Calculated properties

Calculations on Rb2KAlF6 (Fm-3m, no. 225) with PBEsol, harmonic yield a softest optical mode frequency at q = 0 in GGA-PBEsol (negative if unstable) of -31 cm-1, a GGA-PBEsol frequency of the top Gamma-point phonon excluding the LO shift of 563 cm-1, a PBEsol frequency of the softest cell-doubling mode (negative values denote imaginary modes) of -22 cm-1, a most negative phonon frequency (PBEsol, 0 if no imaginary modes) of -31 cm-1 and a highest phonon frequency calculated with PBEsol of 629 cm-1. Calculations on KNi2P2 (I4/mmm, no. 139) with PBEsol, harmonic yield a softest optical mode frequency at q = 0 in GGA-PBEsol (negative if unstable) of 114 cm-1, a GGA-PBEsol frequency of the top Gamma-point phonon excluding the LO shift of 360 cm-1, a PBEsol frequency of the softest cell-doubling mode (negative values denote imaginary modes) of 49 cm-1, a most negative phonon frequency (PBEsol, 0 if no imaginary modes) of 0 cm-1, a highest phonon frequency calculated with PBEsol of 360 cm-1 and an average phonon frequency (PBEsol) of 207 cm-1. With PBEsol, harmonic, we obtain for CsTaB2O6 (Pmn2_1, no. 31) a softest optical mode frequency at q = 0 in GGA-PBEsol (negative if unstable) of 13 cm-1, a GGA-PBEsol frequency of the top Gamma-point phonon excluding the LO shift of 1508 cm-1, a PBEsol frequency of the softest cell-doubling mode (negative values denote imaginary modes) of 14 cm-1, a most negative phonon frequency (PBEsol, 0 if no imaginary modes) of 0 cm-1, a highest phonon frequency calculated with PBEsol of 1509 cm-1 and an average phonon frequency (PBEsol) of 492 cm-1. Calculations on NaCo(CO3)2 (R-3, no. 148) with PBEsol, harmonic yield a softest optical mode frequency at q = 0 in GGA-PBEsol (negative if unstable) of 180 cm-1, a GGA-PBEsol frequency of the top Gamma-point phonon excluding the LO shift of 1416 cm-1, a PBEsol frequency of the softest cell-doubling mode (negative values denote imaginary modes) of 63 cm-1, a most negative phonon frequency (PBEsol, 0 if no imaginary modes) of 0 cm-1, a highest phonon frequency calculated with PBEsol of 1471 cm-1 and an average phonon frequency (PBEsol) of 579 cm-1. With PBEsol, harmonic, we obtain for Mg3Pt2Be3 (R-3m, no. 166) (element: Pt) a softest optical mode frequency at q = 0 in GGA-PBEsol (negative if unstable) of 73 cm-1, a GGA-PBEsol frequency of the top Gamma-point phonon excluding the LO shift of 679 cm-1, a PBEsol frequency of the softest cell-doubling mode (negative values denote imaginary modes) of 15 cm-1, a most negative phonon frequency (PBEsol, 0 if no imaginary modes) of 0 cm-1, a highest phonon frequency calculated with PBEsol of 679 cm-1 and an average phonon frequency (PBEsol) of 261 cm-1. Calculations on CaTiGeO5 (C2/c, no. 15) with PBEsol, harmonic yield a softest optical mode frequency at q = 0 in GGA-PBEsol (negative if unstable) of -86 cm-1, a GGA-PBEsol frequency of the top Gamma-point phonon excluding the LO shift of 860 cm-1, a PBEsol frequency of the softest cell-doubling mode (negative values denote imaginary modes) of -83 cm-1, a most negative phonon frequency (PBEsol, 0 if no imaginary modes) of -86 cm-1 and a highest phonon frequency calculated with PBEsol of 866 cm-1. Calculations on BaIrSi (P213) with PBEsol, harmonic yield a softest optical mode frequency at q = 0 in GGA-PBEsol (negative if unstable) of 56 cm-1, a GGA-PBEsol frequency of the top Gamma-point phonon excluding the LO shift of 370 cm-1, a PBEsol frequency of the softest cell-doubling mode (negative values denote imaginary modes) of 39 cm-1, a most negative phonon frequency (PBEsol, 0 if no imaginary modes) of 0 cm-1, a highest phonon frequency calculated with PBEsol of 373 cm-1 and an average phonon frequency (PBEsol) of 154 cm-1. With PBEsol, harmonic, we obtain for TaNbSn (Cmcm, no. 63) (element: Sn) a softest optical mode frequency at q = 0 in GGA-PBEsol (negative if unstable) of 90 cm-1, a GGA-PBEsol frequency of the top Gamma-point phonon excluding the LO shift of 225 cm-1, a PBEsol frequency of the softest cell-doubling mode (negative values denote imaginary modes) of 49 cm-1, a most negative phonon frequency (PBEsol, 0 if no imaginary modes) of 0 cm-1, a highest phonon frequency calculated with PBEsol of 225 cm-1 and an average phonon frequency (PBEsol) of 149 cm-1.